With r2SCAN meta-GGA, we obtain for normal spinel magnesium aluminate a critical strain at the ideal tensile strength of 24 % and a theoretical tensile strength σ_max in the cubic [001] direction of 25.6 GPa.